Calculated properties

At the r2SCAN meta-GGA level, Gd₂CF₂ in P3̄m1 shows a CV,m at 50 K of 24.5 J/(mol K), a CV,m at 100 K of 59.0 J/(mol K), a CV,m at 200 K of 95.5 J/(mol K), a CV,m at 298 K of 109.5 J/(mol K), a CV,m at 600 K of 120.5 J/(mol K) and a CV,m at 1000 K of 123.0 J/(mol K).
At the r2SCAN meta-GGA level, LiHoS₂ (lithium holmium sulfide) in R3̄m shows a CV,m at 50 K of 22.0 J/(mol K), a CV,m at 100 K of 55.6 J/(mol K), a CV,m at 200 K of 84.0 J/(mol K), a CV,m at 298 K of 92.0 J/(mol K), a CV,m at 600 K of 98.0 J/(mol K) and a CV,m at 1000 K of 99.2 J/(mol K).